Simulation summary

When Sn6S3TeSe2 (Cm) is calculated with PBEsol, the mean bond length at the Te site for 6-fold coordination is 3.078 Å and the mean bond length at the Se site for 6-fold coordination is 2.985 Å.